Crystal	Space group	Theory	Result
half-Heusler LiMgAs	-	HSE06	calculated minimum direct band gap 2.50 eV; mass density 3.01 g/cm3; decomposition energy (negative if stable) -86 meV per atom
WF₃	Pm3̄m	HSE06	calculated minimum direct band gap 3.88 eV; mass density 5.81 g/cm3